tetragonal CaNiPdGa₂ (I-4m2) was studied in r2SCAN, where its CIELAB lightness L* equals 82, its a* equals -1, its yellowness (b*) equals 6 and its C* equals 7.